DFT results

LaCuO3 (R-3c) was studied in r²SCAN, harmonic, where its harmonic vibrational entropy at 298 K from r2SCAN equals 110.5 J/(mol K), its minimum r2SCAN phonon frequency at cell-doubling zone-boundary points (negative if imaginary) equals 66 1/cm, its highest zone-centre mode frequency from r²SCAN, neglecting LO–TO splitting equals 599 1/cm, its centre of gravity of the r²SCAN vibrational density of states equals 301 1/cm, its zero-point energy (ZPE) calculated with r2SCAN equals 56.0 meV/atom and its softest unstable phonon frequency calculated with the r2SCAN functional (negative, or 0 if there is none) equals 0 1/cm.
Within harmonic phonons (r²SCAN, with PBEsol+U's Born charges), triclinic Cu3Mo2O9 (copper molybdenum oxide) (No. 2) is found to have a harmonic vibrational entropy at 298 K from r2SCAN of 312 J/(mol K), a minimum r2SCAN phonon frequency at cell-doubling zone-boundary points (negative if imaginary) of 40 1/cm, a highest zone-centre mode frequency from r²SCAN, neglecting LO–TO splitting of 956 1/cm, a centre of gravity of the r²SCAN vibrational density of states of 367 1/cm, a zero-point energy (ZPE) calculated with r2SCAN of 68.2 meV/atom and a softest unstable phonon frequency calculated with the r2SCAN functional (negative, or 0 if there is none) of 0 1/cm.